GFN1-xTB (tight binding) predicts that 3R-niobium diselenide (space group R3m) (biaxially strained by +0.5% in the (0001) plane) (remark: doubtful: it relaxed to a cell whose proportions differ from the given one's by over 8%) has a mean density of states in a window of roughly ±0.2 eV centred on E_F of 1.520 states/eV per atom, an average electron speed at the Fermi level of 1.186 10⁵ m/s, an energy difference ΔE with respect to the unstrained lattice of 0.466 meV/atom and an average in-plane normal stress (+ tensile, − compressive) of 0.520 GPa.

optPBE-vdW gives PdAg2Se (space group Cmcm) (on the lattice of PdAg2S) a mean density of states in a window of roughly ±0.2 eV centred on E_F of 0.145 states/eV per atom.

vdW-DF-cx predicts that tetragonal Pd4Cd3Al (space group I4/mmm) has a mean density of states in a window of roughly ±0.2 eV centred on E_F of 0.366 states/eV per atom.

optB86b-vdW predicts that tetragonal AgNi2VS4 (space group P-42m) (+2.4% [110] uniaxial strain) has a mean density of states in a window of roughly ±0.2 eV centred on E_F of 0.790 states/eV per atom, a spin polarization P close to the Fermi level of -45.95 % and a largest on-site spin moment of 0.525 μ_B.

SG4 predicts that monoclinic In4N2PAs (space group Pm) has a mean density of states in a window of roughly ±0.2 eV centred on E_F of 0.162 states/eV per atom.

r²SCAN gives hexagonal LaCuGe (space group P-6m2) (biaxially strained by -0.75% in the (0001) plane) a mean density of states in a window of roughly ±0.2 eV centred on E_F of 0.597 states/eV per atom, an average electron speed at the Fermi level of 2.477 10⁵ m/s, an energy difference ΔE with respect to the unstrained lattice of 1.679 meV/atom and an average in-plane normal stress (+ tensile, − compressive) of -1.562 GPa.

r2SCAN+rVV10 predicts that cubic YZrF6 (space group Fm-3m) has a mean density of states in a window of roughly ±0.2 eV centred on E_F of 0.962 states/eV per atom.

PBEsol predicts that trigonal BaPtTeSe6 (space group P312) has a mean density of states in a window of roughly ±0.2 eV centred on E_F of 0.496 states/eV per atom.